PET-MAD-S 1.6+D3(BJ) (machine-learned potential) predicts that Ba2SrNBi (space group P4/mmm) has a Hill shear modulus of 31.21 GPa, an aggregate Young's modulus Y (VRH) of 75.67 GPa, an elastic stiffness c11 of 89.01 GPa, an elastic stiffness c12 of 15.66 GPa, an elastic stiffness c13 of 24.43 GPa and an elastic stiffness c33 of 87.97 GPa. r2SCAN+rVV10 gives ScSb5O9 (space group Cm) a net magnetic moment μ of 0.0 μB per atom. r2SCAN+rVV10 gives Rb2ErInI6 (space group R-3) a cell volume per atom of 45 Å³/atom. r2SCAN + SOC gives electrons in YPtAs (space group P63/mmc) (remark: The undoped crystal's own electrons and holes change the coefficient by 10 μV/K or more up to 10²¹ per cm³ at 300 K, up to 10²¹ at 600 K and up to 10²¹ at 900 K, and the second set's often at heavier doping and lower temperature too. Those values hang on the overlap, and on giving electrons and holes the same relaxation time. r2SCAN can close a real gap) a thermopower S with 1e+18 carriers/cm³ at 600 K of -13 μV K⁻¹, a thermopower S with 1e+19 carriers/cm³ at 600 K of -13 μV K⁻¹, a thermopower S with 1e+20 carriers/cm³ at 600 K of -13 μV K⁻¹ and a thermopower S with 1e+21 carriers/cm³ at 600 K of -8 μV K⁻¹. r²SCAN predicts that a KLaTe2(10-14) slab (space group R-3m) has a VBM depth below vacuum of 4.8 eV. r2SCAN+rVV10 with HSE06 band edges predicts that P4mm PbTiO3(210) on I4/mmm OsAl2(110) has a hole barrier from PbTiO3 into OsAl2 of -2.00 eV and an electron barrier from OsAl2 into PbTiO3 of -0.17 eV. HSE06 predicts that a neutral Sc-on-In antisite (site 1 of 2) in ScIn2AlN4 (space group P2/m) (32-atom cell, from the pure elements) (remark: doubtful: it includes the strain energy of another functional's geometry) has a formation energy E_f of -4.8 eV. HSE06 predicts that MnP4O11 (space group P21/c) has a maximum magnitude of the atomic-sphere moment μ(Mn) of 4.30 μB. r2SCAN+U predicts that LiInNpCl6 (space group P-31c) has an energy above the hull (EAH) of 122 meV per atom and a volumetric mass density of 3.48 g/cm3. r²SCAN predicts that Mn2Co3Ga (space group P-3m1) has a volume scaling exponent of the magnetic moment of 0.85 and an incompressibility K of 176 GPa. HSE06 predicts that Cu7Co (space group Fm-3m) (on the lattice of Rh7Co) (remark: without LO-TO splitting) has a highest Γ-point phonon frequency of 192 cm-1. r²SCAN predicts that an Ag2CdSiO4(110) slab (space group I-4) (terminated by half a plane of AgCd over O) has an outward relaxation of surface Ag atoms relative to the slab center of -0.53 angstrom and an outward relaxation of surface Cd atoms relative to the slab center of -0.86 angstrom. r2SCAN + SOC predicts that n-type conduction in Mg2Pt3O8 (space group C2/m) has a thermopower S with 1e+18 carriers/cm³ at 600 K of -754 μV K⁻¹, a thermopower S with 1e+19 carriers/cm³ at 600 K of -556 μV K⁻¹, a thermopower S with 1e+20 carriers/cm³ at 600 K of -358 μV K⁻¹ and a thermopower S with 1e+21 carriers/cm³ at 600 K of -162 μV K⁻¹. r²SCAN gives LaPd4Cu2 (space group I4/mmm) a ⟨V_Bader⟩(La) of 18.9 Å3, a ⟨V_Bader⟩(Pd) of 17.8 Å3 and a ⟨V_Bader⟩(Cu) of 12.8 Å3. PBEsol predicts that IrGe (space group C2/m) has a lowest zone-centre optic mode frequency (negative when imaginary) of -68.80 cm-1. r²SCAN gives a NiAs-type ScTe(20-21) slab a surface formation energy of 0.7 J/m^2.